First-principles data

[PBE] NdMg3 (No. 166), spin polarisation off: modulus of rigidity = 13 GPa, E-modulus = 34 GPa
[r2SCAN] La2NiOsI (No. 187): modulus of rigidity = 25 GPa, E-modulus = 65 GPa